HfPbF6 (P21/m)
functional: r²SCAN
ΔE_f: -3.53 eV/atom

Bi2ThTe (Cmcm)
functional: vdW-DF-cx
ΔE_f: -0.68 eV/atom

Mo2C (molybdenum hemicarbide) (P-31m)
functional: r²SCAN
ΔE_f: -0.11 eV/atom
lab value: Mo2C (β, hexagonal, P63/mmc): formation enthalpy = -46 kJ/mol, or -0.159 eV/atom (298 K)

In5Th3 (Cmcm)
functional: r²SCAN
ΔE_f: -0.49 eV/atom

TiNiS2 (P3m1)
functional: GGA-PBEsol
ΔE_f: -1.13 eV/atom

TiZrC (R3m)
functional: GGA-PBE
ΔE_f: -0.67 eV/atom

BeNa2Se2 (Ibam)
functional: r²SCAN+rVV10
ΔE_f: -1.15 eV/atom

AlLa3 (P63/mmc)
functional: r²SCAN
ΔE_f: -0.22 eV/atom

Ti3Ba5O11 (Amm2)
functional: r²SCAN
ΔE_f: -3.31 eV/atom

Cs4I3Cl (Pmmm)
functional: r²SCAN+rVV10
ΔE_f: -1.91 eV/atom

Cu2LaNaSb2 (P-6m2)
functional: r²SCAN
ΔE_f: -0.62 eV/atom

Sc2TeO6 (scandium tellurate) (P-31m)
functional: r²SCAN
ΔE_f: -2.56 eV/atom

RbNbCl6 (R-3)
functional: r²SCAN+rVV10
ΔE_f: -1.82 eV/atom

NaGe2 (I41/amd)
functional: r²SCAN
ΔE_f: 0.02 eV/atom

Ti3Cu2O7 (P-1)
functional: HSE
ΔE_f: -2.45 eV/atom

alpha-tungsten monocarbide
functional: r²SCAN
ΔE_f: -0.17 eV/atom
lab value: formation enthalpy = -40.2 kJ/mol (298 K)

NaTeO2Cl (P21/m)
functional: HSE
ΔE_f: -1.32 eV/atom

ScOCl (R-3m)
functional: vdW-DF3-opt2
ΔE_f: -3.21 eV/atom
lab value: ScOCl (Pmmn): formation enthalpy = -957.3 kJ/mol (298 K)

Sc2Al (P63/mmc)
functional: r²SCAN
ΔE_f: -0.40 eV/atom

MnNaK2F6 (I4/m)
functional: r²SCAN+U
ΔE_f: -3.02 eV/atom

CdV2SBr4 (P-3m1)
functional: r²SCAN+rVV10
ΔE_f: -1.16 eV/atom

MnTlCs2Cl6 (R-3m)
functional: r²SCAN+U
ΔE_f: -1.73 eV/atom

Al3Zn2AuZr2 (Fmm2)
functional: r²SCAN
ΔE_f: -0.51 eV/atom

RbHgCl3 (Pm-3m)
functional: r²SCAN+rVV10
ΔE_f: -1.43 eV/atom